Calculated properties

Q: What does r2SCAN+rVV10 give for monoclinic Nb₂NiTe₂Se₄ (C2/m, No. 12)?
A: The N(E_F) is 0.25 per eV per atom.

Q: What does r2SCAN meta-GGA give for tetragonal Sr₂Pd₄Ga₃Sn (P-4m2, No. 115)?
A: The N(E_F) is 0.44 per eV per atom.

Task: estimate the r2SCAN meta-GGA result for rhombohedral Li₃Ce₃TiS₈ (R-3m, No. 166).
Answer: N(E_F) 0.39 per eV per atom

Q: What does r2SCAN meta-GGA give for cubic Y₄CuAl₁₂ (Im-3m, No. 229)?
A: The N(E_F) is 0.31 per eV per atom.

Q: What does r2SCAN meta-GGA give for monoclinic Ni₈Ir₂Ge (C2/m, No. 12)?
A: The N(E_F) is 1.09 per eV per atom.

Task: estimate the r2SCAN meta-GGA result for tetragonal ScNi₄Cu₈ (I4/mmm, No. 139).
Answer: N(E_F) 0.48 per eV per atom

Q: What does r2SCAN meta-GGA give for tetragonal Y₅Cu₃ (P4/mmm, No. 123)?
A: The N(E_F) is 0.90 per eV per atom.

Task: estimate the r2SCAN meta-GGA result for orthorhombic BaIrGa₃ (Imma, No. 74).
Answer: N(E_F) 0.27 per eV per atom

Task: estimate the r2SCAN meta-GGA result for rhombohedral Sc₄Co₂Ir (R-3m, No. 166).
Answer: N(E_F) 0.36 per eV per atom

Task: estimate the r2SCAN meta-GGA result for hexagonal V₂Fe₃Ge (P6₃/mmc, No. 194).
Answer: N(E_F) 0.90 per eV per atom

Q: What does r2SCAN+rVV10 give for tetragonal Ag₂HgGeTe₄ (I-42m, No. 121)?
A: The N(E_F) is 0.016 per eV per atom.

Task: estimate the r2SCAN meta-GGA result for orthorhombic La₂MnC₄ (Ibam, No. 72).
Answer: N(E_F) 0.39 per eV per atom

Task: estimate the r2SCAN meta-GGA result for Rb2Zn3AcF12 (R-3m).
Answer: N(E_F) 0.45 per eV per atom

Task: estimate the r2SCAN meta-GGA result for Sr2NiCu3Sb4 (P-4m2).
Answer: N(E_F) 0.42 per eV per atom

Task: estimate the r2SCAN meta-GGA result for orthorhombic YPdSn₃ (Cmmm, No. 65).
Answer: N(E_F) 0.27 per eV per atom

Task: estimate the r2SCAN meta-GGA result for Ca2IrGa2 (C2/m).
Answer: N(E_F) 0.43 per eV per atom

Task: estimate the r2SCAN meta-GGA result for InSn4 (Cmmm).
Answer: N(E_F) 0.48 per eV per atom

Q: What does r2SCAN meta-GGA give for monoclinic LaRhSi (P2₁/c, No. 14)?
A: The N(E_F) is 0.30 per eV per atom.

Task: estimate the r2SCAN meta-GGA result for rhombohedral Nb₃O (R-3c, No. 167).
Answer: N(E_F) 0.62 per eV per atom

Task: estimate the r2SCAN meta-GGA result for TiMoAl2 (P4/mmm).
Answer: N(E_F) 0.56 per eV per atom

Task: estimate the r2SCAN meta-GGA result for La3YCo8P8 (P4/mmm).
Answer: N(E_F) 0.50 per eV per atom

Task: estimate the r2SCAN meta-GGA result for cubic ZrCoPtIn (F-43m, No. 216).
Answer: N(E_F) 0.27 per eV per atom

Task: estimate the r2SCAN+rVV10 result for monoclinic MnAsTe₄ (P2/m, No. 10).
Answer: N(E_F) 0.53 per eV per atom

Q: What does r2SCAN meta-GGA give for orthorhombic Mn₃C (Cmcm, No. 63)?
A: The N(E_F) is 0.60 per eV per atom.

Task: estimate the r2SCAN meta-GGA result for tetragonal Y₂V₂Ge₂C (I4/mmm, No. 139).
Answer: N(E_F) 0.55 per eV per atom

Task: estimate the r2SCAN meta-GGA result for tetragonal Sc₃TiRu₄ (P4/mmm, No. 123).
Answer: N(E_F) 0.60 per eV per atom

Task: estimate the r2SCAN meta-GGA result for hexagonal HfTi₅Al₃ (P6₃/mcm, No. 193).
Answer: N(E_F) 1.00 per eV per atom

Q: What does r2SCAN meta-GGA give for monoclinic Cu₂SBr₂ (C2/m, No. 12)?
A: The N(E_F) is 0.55 per eV per atom.

Task: estimate the r2SCAN meta-GGA result for CrMnIr6 (P-6m2).
Answer: N(E_F) 0.73 per eV per atom

Q: What does r2SCAN meta-GGA give for orthorhombic Rh₃PdSi₂ (Pmc2₁, No. 26)?
A: The N(E_F) is 0.57 per eV per atom.

Task: estimate the r2SCAN meta-GGA result for V4CoGaC2 (P-6m2).
Answer: N(E_F) 0.44 per eV per atom

Q: What does r2SCAN meta-GGA give for orthorhombic MnRu₂ (Cmcm, No. 63)?
A: The N(E_F) is 0.82 per eV per atom.